DFT results

PBE gives GdPt2Pb [P63/mmc] a volume of the unit cell (8 atoms) of 175.3 Å³.
PBEsol gives Au2 Ba1 Se4 Sn1 [I222] a cell volume of 449.8 Å³ and a number of formula units Z of 2.
r²SCAN+rVV10 gives La1 Rh1 S3 [Pnma] a conventional cell volume (Z = 4) of 386.8 Å³.
HISS gives defect chalcopyrite cadmium gallium sulfide a volume of the conventional unit cell of 317.6 Å³, a number of formula units Z of 2 and a volume per atom of 22.69 Å³.
r2SCAN predicts that Mg1 Ni1 O2 [P4/mmm] has a conventional cell volume of 36.44 Å³ and a number of formula units Z of 1.
PBEsol gives C1 Hf3 N1 [R3m] a cell volume V (hexagonal axes) of 211.3 Å³, a number of formula units Z of 3 and a volume per atom of 14.09 Å³.
PBEsol predicts that Au1 Ga1 Te2 [R-3m] has a unit cell volume (hexagonal axes, 12 atoms) of 283.5 Å³.
r2SCAN predicts that Ag5 Mg4 Zn1 [P4/mmm] has a cell volume of 174.7 Å³ and a number of formula units Z of 1.